DFT-LDA gives ZnHgSeTe (R3m) a cell volume (hexagonal axes) of 331.7 Å³, a number of formula units Z of 3 and a volume per atom of 27.64 Å³.

DFT-LDA predicts that CaI2 (Pnnm) has a cell volume of 227.8 Å³ and a number of atoms in the cell of 6.

rVV10 predicts that V2Sn2PtSe10 (Cm) (remark: doubtful) has a cell volume (30 atoms) of 716.3 Å³ and a volume per atom of 23.88 Å³.

MS2 gives NbP (niobium phosphide) (P63/mmc) a cell volume (Z = 2) of 64.95 Å³.

r²SCAN predicts that NbRe2B6 (Cmcm) has a cell volume of 340.9 Å³ and a number of formula units Z of 4.

GGA-PBE predicts that half-Heusler SnCuMg has a cell volume (12 atoms) of 243.6 Å³.

GGA-PBEsol predicts that TiMoSi4 (P4/mmm) has a cell volume of 81.29 Å³ and a number of atoms in the cell of 6.

GGA-PBEsol predicts that Zn4SSe2Te (R3m) has a cell volume (hexagonal axes) of 550.2 Å³ and a number of atoms in the cell of 24.

GFN1-xTB (tight binding) gives Pb5CdSe3Te3 (P3m1) a cell volume (Z = 1) of 334.1 Å³ and a volume per atom of 27.84 Å³.

r²SCAN+D4 predicts that Ga2SiS2 (P-3m1) has a cell volume of 214.5 Å³ and a number of formula units Z of 2.

r²SCAN gives A15 V3Si (Pm-3n) a cell volume of 102.3 Å³ and a number of formula units Z of 2.

r²SCAN predicts that Ta2HfY2Ge4 (P21) has a cell volume of 344.7 Å³ and a number of formula units Z of 2.

AM05 predicts that Al2ZrSi (Cmcm) has a cell volume (16 atoms) of 263.3 Å³ and a volume per atom of 16.46 Å³.

GGA-PBE predicts that EuLiAs (P-62m) has a cell volume (9 atoms) of 202.1 Å³.

SevenNet-0 (machine-learned potential) gives Ti2ScKO6 (I-42m) a cell volume (Z = 2) of 225.1 Å³.

GGA-PBEsol predicts that MgScPtSi (P63mc) has a cell volume (Z = 2) of 138.3 Å³.

r²SCAN+rVV10 gives Tl3GeTe3 (P-1) a cell volume of 945.0 Å³, a number of formula units Z of 4 and a volume per atom of 33.75 Å³.

BLYP gives La2O2(SO4) (lanthanum oxysulfate) (C2/c) a cell volume of 524.5 Å³, a number of atoms in the cell of 36 and a volume per atom of 14.57 Å³.

SevenNet-l3i5 (machine-learned potential) predicts that Sc2TiPt3 (Immm) has a cell volume of 217.1 Å³ and a number of atoms in the cell of 12.

r²SCAN gives Ag3F8 (P21/c) a cell volume of 299.9 Å³ and a number of formula units Z of 2.

r²SCAN gives Th3LaS4 (Cmmm) a cell volume (Z = 2) of 381.9 Å³.

SevenNet-l3i5 (machine-learned potential) predicts that GaAlCu2O4 (P2/m) has a cell volume of 86.09 Å³, a number of atoms in the cell of 8 and a volume per atom of 10.76 Å³.

PET-OMat-S (machine-learned potential) predicts that In2PtLu6 (P-62m) has a cell volume of 235.3 Å³, a number of atoms in the cell of 9 and a volume per atom of 26.15 Å³.

r²SCAN predicts that Au3Ag4 (Immm) has a cell volume (Z = 2) of 243.0 Å³.

PET-MAD-S 1.6 (machine-learned potential) predicts that hcp zinc has a cell volume of 30.21 Å³ and a number of atoms in the cell of 2.

GGA-PBEsol gives Lu2SSe2 (Immm) a cell volume (10 atoms) of 250.5 Å³.

PET-OMat-S (machine-learned potential) gives AlGaTl3Sb5 (Imm2) a cell volume of 705.3 Å³, a number of atoms in the cell of 20 and a volume per atom of 35.27 Å³.

SevenNet-0 (machine-learned potential) predicts that paratellurite (tellurium dioxide) has a cell volume of 189.5 Å³ and a number of formula units Z of 4.

PET-MAD-S 1.6+D3(BJ) (machine-learned potential) gives HfPtS4 (P2/m) a cell volume of 123.1 Å³ and a number of atoms in the cell of 6.

GGA-PBEsol gives Y4Ge2N (I4/mmm) a cell volume (Z = 2) of 310.7 Å³.

optB88-vdW gives rhombohedral perovskite caesium germanium iodide a cell volume (hexagonal axes) of 645.3 Å³ and a number of formula units Z of 3.

r²SCAN+D3(BJ)+SOC predicts that Al2Mo3W3 (Pmm2) has a cell volume of 120.5 Å³ and a number of formula units Z of 1.